Simulation summary

| Compound | Symmetry | Method | Remark | Net magnetic moment [μB per formula unit] |
|---|---|---|---|---|
| SnMg22Te24 | Amm2 | r²SCAN | - | 0.00 |
| BiPdBa | Pnma | r2SCAN+rVV10 | - | 0.00 |
| Pd8MoCr | P4/m | BEEF-vdW | not the ground state | 3.17 |
| cristobalite-like GeSe2 | I-42d | r2SCAN+rVV10 | - | 0.00 |